Computed values

Crystal	Symmetry	Theory	Second-order elastic constant C11 [GPa]	Second-order elastic constant C12 [GPa]	Second-order elastic constant C13 [GPa]	Second-order elastic constant C33 [GPa]	Second-order elastic constant C44 [GPa]	Second-order elastic constant C14 [GPa]
Ti₃TeS₈	R3̄m	r2SCAN+rVV10	145	28.9	9.8	34.2	5.5	1.3